Calculated properties

delafossite LaCuO2, substitutional germanium on the copper site, substituted fraction x = 1/8 / GGA-PBEsol / total spin moment ms of the cell 1 Bohr magnetons / largest local spin magnetic moment μ_spin 0.103 Bohr magnetons
tetragonal Ruddlesden-Popper Sr3Hf2O7 (I4/mmm), conduction-band electrons / HSE06+SOC / peak relaxation-time-normalized power factor at 600 K with S at least 100 μV K⁻¹ in absolute value 12 ×10¹⁰ W/(m K² s) / peak relaxation-time-normalized power factor at 900 K with S at least 100 μV K⁻¹ in absolute value 26 ×10¹⁰ W/(m K² s)
KFeH4P4O14 (P-1) / r2SCAN+U+rVV10 / K rms displacement from equilibrium along a, ⟨u_a²⟩^(1/2), at 298 K 0.162 Å / u_rms(K) along b at 298 K 0.116 Å / root-mean-square displacement of potassium along the c axis at 298 K 0.148 Å / Fe rms displacement from equilibrium along a, ⟨u_a²⟩^(1/2), at 298 K 0.080 Å / u_rms(Fe) along b at 298 K 0.090 Å / root-mean-square displacement of iron along the c axis at 298 K 0.087 Å
SrLu2HfO6 (R-3), under biaxial strain of -2% in the (0001) plane / HSE / computed energy band gap 5.93 eV
BaPdSi2 (Cmcm) / r²SCAN / average volume per atom 22.1 A^3/atom
(010)-oriented BaPd5Sn3 surface (Cmcm) / r²SCAN / E_surf 0.94 J/m^2
BaAg2SiSe2S2 (C2) / r2SCAN+rVV10 / electric field gradient (EFG) Vzz at silver nuclei 10.9 ×10²¹ V/m² / ηQ(Ag) 0.02 / electric field gradient (EFG) Vzz at barium nuclei -2.76 ×10²¹ V/m² / ηQ(Ba) 0.23 / magnitude of CQ(Ba) 15.7 MHz / position of the highest-frequency peak in the barium NQR spectrum 7.94 MHz
BiMnGaO5 (Pbam) / r2SCAN+U / bandgap pressure coefficient αP 6.6 meV/GPa / computed band-gap deformation potential dE_g/d ln V -1.14 eV / computed volume deformation potential of the minimum direct band gap -1.17 eV / logarithmic derivative of the magnetic moment with respect to volume 0.46 / bulk modulus of elasticity 171 GPa